First-principles data

| Formula | Symmetry | Method | Result |
|---|---|---|---|
| intermetallic Mg5Pd4In4 | No. 87 | DFT (r2SCAN) | conventional cell volume 513.8 Å³; number of atoms in the cell 26 |
| beryllium vanadium oxide Be2V2O7 | No. 2 | r2SCAN+rVV10 | conventional cell volume (Z = 2) 203.1 Å³ |